Simulation summary

GGA-PBEsol predicts that Lu2Ta5V3Fe20 (I-4m2, tetragonal) has a cell volume (60 atoms) of 754.2 Å³. r²SCAN gives Ba4Sr2Ca5 (C2/m, monoclinic) a cell volume of 1189 Å³ and a number of atoms in the cell of 22. r²SCAN gives Cu2ZnGeS4 (P-42c) a cell volume of 296.2 Å³ and a number of atoms in the cell of 16. r2SCAN+rVV10 gives AlN (F-43m) a cell volume of 83.20 Å³ and a number of formula units Z of 4.